formula & space group & theory & result \\
\hline
GaSe–InSe mixed crystal with 30% InSe and Cd impurities at a density of 10^16.15 cm⁻³ (growth conditions: 510 °C, anion share 1) & - & r²SCAN & log10 of the holes per cm³ 16.10; acceptor level 0.105 eV; supersaturation -0.0710 eV \\
LiLuPdSn & F-43m & r²SCAN+rVV10 & density 9.43 g/cm³; energy above competing phases -56 meV/atom; cohesive energy 4.37 eV/atom \\